1. cubic tungsten monocarbide (space group Pm-3m, No. 221): r²SCAN volume of the unit cell (6 atoms) 74.28 Å³, volume per atom 12.38 Å³
2. Zr2N2O (space group Pm): GGA-PBEsol volume of the unit cell 221.1 Å³, number of formula units Z 4
3. tetragonal Fe-Co-Ir compound Fe13CoIr2 (space group P4/mmm, No. 123): HSE03 volume of the unit cell 203.1 Å³, number of atoms in the cell 16, volume per atom 12.69 Å³
4. orthorhombic cobalt nickel silicide (Co3Ni2Si10) (space group Immm, No. 71): GGA-PBE volume of the unit cell (30 atoms) 388.2 Å³
5. tetragonal MgCd4STe4 (space group I-4m2, No. 119): vdW-DF3-opt1 volume of the unit cell 646.9 Å³, number of atoms in the cell 20
6. tetragonal strontium lanthanum niobium oxide (Sr2LaNbO6) (space group I4/m, No. 87): MS-B86bl volume of the unit cell 310.3 Å³, number of formula units Z 2
7. tetragonal CaSiO2S (space group P4mm, No. 99): r²SCAN volume of the unit cell 66.83 Å³, number of atoms in the cell 5
8. rhombohedral TaSeS (space group R3m, No. 160): r²SCAN+rVV10 volume of the unit cell (hexagonal axes, Z = 3) 188.0 Å³
9. tetragonal Cu-Sn compound Cu3Sn (space group I4/mmm, No. 139): HSE06 volume of the unit cell (Z = 2) 115.6 Å³
10. trigonal Ba3S2Te (space group P-3m1, No. 164): GGA-PBEsol volume of the unit cell 208.7 Å³, number of atoms in the cell 6
11. orthorhombic NaBiCd4O4(BO3)2 (space group Pnma, No. 62): r²SCAN volume of the unit cell 900.0 Å³, number of formula units Z 4, volume per atom 12.50 Å³
12. orthorhombic indium zirconium fluoride (InZrF5) (space group Imm2, No. 44): SevenNet-0 (machine-learned potential) (remark: doubtful) volume of the unit cell 313.2 Å³, number of atoms in the cell 14, volume per atom 22.37 Å³
13. trigonal Mg2Al2Te2Se3 (space group P-3m1, No. 164): r²SCAN+rVV10 volume of the unit cell (Z = 1) 233.9 Å³, volume per atom 25.99 Å³
14. Zr3HfN2 (space group Amm2): r²SCAN volume of the unit cell 191.3 Å³, number of atoms in the cell 12, volume per atom 15.94 Å³
15. hexagonal Co-Ga compound Co5Ga (space group P-62m, No. 189): r²SCAN volume of the unit cell 66.72 Å³, number of atoms in the cell 6
16. InGaS2 (space group R3m): LDA volume of the unit cell (hexagonal axes, 24 atoms) 544.4 Å³
17. tetragonal cesium silver iodide (CsAgI2) (space group I4/mcm, No. 140): r²SCAN+rVV10 volume of the unit cell (16 atoms) 616.3 Å³, volume per atom 38.52 Å³
18. CaMgZnP2 (space group P3m1): r²SCAN+rVV10 volume of the unit cell 100.1 Å³, number of formula units Z 1
19. cubic CaTiO3 (space group Pm-3m): AM05 volume of the unit cell 56.85 Å³, number of atoms in the cell 5
20. hexagonal strontium calcium tin silicide (Sr6Ca6SnSi5) (space group P-6, No. 174): vdW-DF3-opt2 volume of the unit cell (18 atoms) 543.9 Å³
21. orthorhombic La-Ag-In compound La3Ag2In9 (space group Immm, No. 71): r²SCAN volume of the unit cell 721.6 Å³, number of formula units Z 2, volume per atom 25.77 Å³
22. tetragonal magnesium cadmium telluride (MgCdTe2) (space group P-4m2, No. 115): r²SCAN volume of the unit cell 275.8 Å³, number of formula units Z 2
23. tetragonal Fe-Co-Ni compound FeCo2Ni (space group P4/mmm, No. 123): RPBE volume of the unit cell 46.27 Å³, number of formula units Z 1, volume per atom 11.57 Å³
24. Sr2CmNbO6 (space group P21/c): r²SCAN volume of the unit cell 292.4 Å³, number of atoms in the cell 20, volume per atom 14.62 Å³
25. orthorhombic ZnGa2SiSb4 (space group Pmn2_1, No. 31): HSE06+D3 volume of the unit cell (16 atoms) 431.2 Å³
26. cubic triniobium germanide (space group Pm-3m, No. 221): GGA-PBEsol volume of the unit cell 66.50 Å³, number of formula units Z 1
27. tetragonal bismuth palladium oxide (Bi2PdO4) (space group P4/ncc, No. 130): r²SCAN volume of the unit cell 445.8 Å³, number of formula units Z 4
28. rhombohedral Sc-V-Fe compound Sc3VFe4 (space group R-3m, No. 166): r²SCAN (remark: doubtful) volume of the unit cell (hexagonal axes) 378.7 Å³, number of formula units Z 3, volume per atom 15.78 Å³
29. rhombohedral BaMgC2O6 (space group R-3, No. 148): LDA volume of the unit cell (hexagonal axes, Z = 3) 346.4 Å³
30. cubic Pb4C3Ge (space group P-43m, No. 215): SevenNet-0 (machine-learned potential) volume of the unit cell 180.4 Å³, number of formula units Z 1
31. trigonal ordered Sn0.5Si0.5O2 (space group P-3m1, No. 164): GGA-PBE volume of the unit cell (12 atoms) 267.9 Å³
32. tetragonal Zr-Ag-Ga compound ZrAgGa (space group I4mm, No. 107): r²SCAN volume of the unit cell (Z = 2) 108.7 Å³